Calculated properties

## CoRhIr2 (space group I-4m2)
DFT (r2SCAN) results
elastic constant (C11): 441 GPa
elastic constant (C12): 221 GPa
elastic constant (C13): 216 GPa
elastic constant (C33): 489 GPa
elastic constant (C44): 219 GPa
elastic constant (C66): 192 GPa

## cubic BaOs4Sb12 (space group Im-3)
DFT (r2SCAN) results
elastic constant (C11): 211 GPa
elastic constant (C12): 54.5 GPa
elastic constant (C44): 47.4 GPa

## monoclinic La4Mg3Rh2 (space group P2/m)
DFT (r2SCAN) results
elastic constant (C46): -0.1 GPa

## rock-salt SnSe (space group Fm-3m)
r2SCAN+rVV10 results
elastic constant (C11): 146 GPa
elastic constant (C12): 11.2 GPa
elastic constant (C44): 19.5 GPa

## monoclinic ordered MgSiAs1.5P0.5 (space group C2)
DFT (r2SCAN) results
elastic constant (C11): 110 GPa
elastic constant (C12): 54.5 GPa
elastic constant (C13): 35.3 GPa
elastic constant (C22): 112 GPa
elastic constant (C23): 50.2 GPa
elastic constant (C33): 124 GPa

## orthorhombic EuInPt (space group Pnma)
DFT (r2SCAN) results
elastic constant (C44): 42.6 GPa
elastic constant (C55): 26.5 GPa
elastic constant (C66): 26.8 GPa

## Pd5ZnP (space group P4/mmm)
DFT (r2SCAN) results
elastic constant (C11): 239 GPa
elastic constant (C12): 165 GPa
elastic constant (C13): 131 GPa
elastic constant (C33): 247 GPa
elastic constant (C44): 58.8 GPa
elastic constant (C66): 102 GPa

## monoclinic C4Cl2K2N4Pt (space group P2_1/c)
DFT (r2SCAN) results
elastic constant (C11): 31.1 GPa
elastic constant (C12): 10.5 GPa
elastic constant (C13): 14.5 GPa
elastic constant (C22): 17.7 GPa
elastic constant (C23): 6.6 GPa
elastic constant (C33): 26.9 GPa

## Fe8Co2Ni (space group C2/m)
DFT (r2SCAN) results
elastic constant (C46): 0.2 GPa

## rhombohedral BPd6SnSr2 (space group R-3m)
DFT (r2SCAN) results
elastic constant (C11): 142 GPa
elastic constant (C12): 64.4 GPa
elastic constant (C13): 77.8 GPa
elastic constant (C33): 149 GPa
elastic constant (C44): 33.9 GPa
elastic constant (C14): -9.3 GPa

## orthorhombic BaGa2Rh (space group Cmcm)
DFT (r2SCAN) results
elastic constant (C44): 25.8 GPa
elastic constant (C55): 47.4 GPa
elastic constant (C66): 16.2 GPa

## monoclinic Er3NiSi3 (space group C2/m)
DFT (r2SCAN) results
elastic constant (C46): 6.8 GPa

## cubic AlRhRuTi (space group F-43m)
DFT (r2SCAN) results
elastic constant (C11): 424 GPa
elastic constant (C12): 129 GPa
elastic constant (C44): 127 GPa

## orthorhombic BaF4OV (space group Fdd2)
r2SCAN+U results
elastic constant (C11): 89.4 GPa
elastic constant (C12): 31.8 GPa
elastic constant (C13): 30.2 GPa
elastic constant (C22): 92.5 GPa
elastic constant (C23): 35.6 GPa
elastic constant (C33): 103 GPa

## La2YBi3 (space group P-3m1)
r2SCAN+rVV10 results
elastic constant (C11): 95.8 GPa
elastic constant (C12): 28.4 GPa
elastic constant (C13): 41.5 GPa
elastic constant (C33): 82.9 GPa
elastic constant (C44): 46.5 GPa
elastic constant (C14): 18.4 GPa

## triclinic Ba2CuO6Te (space group P-1)
DFT (r2SCAN) results
elastic constant (C44): 35.2 GPa
elastic constant (C55): 34.0 GPa
elastic constant (C66): 47.2 GPa
elastic constant (C14): 6.4 GPa
elastic constant (C15): -2.4 GPa
elastic constant (C16): -0.6 GPa

## Co6NiPt (space group C2/m)
DFT (r2SCAN) results
elastic constant (C11): 352 GPa
elastic constant (C12): 183 GPa
elastic constant (C13): 126 GPa
elastic constant (C22): 264 GPa
elastic constant (C23): 186 GPa
elastic constant (C33): 313 GPa

## InF2 (space group C2/m)
DFT (r2SCAN) results
elastic constant (C44): 37.2 GPa
elastic constant (C55): 15.5 GPa
elastic constant (C66): 16.3 GPa
elastic constant (C15): -11.3 GPa
elastic constant (C25): -6.7 GPa
elastic constant (C35): -2.5 GPa

## triclinic MoV2W4 (space group P1)
DFT (r2SCAN) results
elastic constant (C11): 447 GPa
elastic constant (C12): 197 GPa
elastic constant (C13): 189 GPa
elastic constant (C22): 435 GPa
elastic constant (C23): 201 GPa
elastic constant (C33): 443 GPa

## orthorhombic AgLaSeSrTe2 (space group Cmcm)
r2SCAN+rVV10 results
elastic constant (C44): 17.4 GPa
elastic constant (C55): 23.0 GPa
elastic constant (C66): 32.1 GPa

## rhombohedral AlMgO4Sc (space group R3m)
DFT (r2SCAN) results
elastic constant (C11): 291 GPa
elastic constant (C12): 135 GPa
elastic constant (C13): 122 GPa
elastic constant (C33): 283 GPa
elastic constant (C44): 83.2 GPa
elastic constant (C14): -8.8 GPa

## monoclinic AgCaS3Y (space group C2/m)
DFT (r2SCAN) results
elastic constant (C44): 27.7 GPa
elastic constant (C55): 31.8 GPa
elastic constant (C66): 20.6 GPa
elastic constant (C15): -1.9 GPa
elastic constant (C25): -0.5 GPa
elastic constant (C35): 0.7 GPa

## monoclinic Au3CaMg9 (space group C2/m)
DFT (r2SCAN) results
elastic constant (C11): 96.4 GPa
elastic constant (C12): 34.9 GPa
elastic constant (C13): 39.5 GPa
elastic constant (C22): 82.0 GPa
elastic constant (C23): 48.1 GPa
elastic constant (C33): 87.9 GPa

## monoclinic CoSeO4·H2O (space group C2/c)
r2SCAN+U results
elastic constant (C46): 10.2 GPa